| Compound | Space group | System | Functional | Transition level above valence band (+1/-1) [eV] | Transition level below conduction band (+1/-1) [eV] |
|---|---|---|---|---|---|
| MgCu2SiS4 | I-42m | F dopant on a S site (F_S) | HSE06 | 1.73 | 1.25 |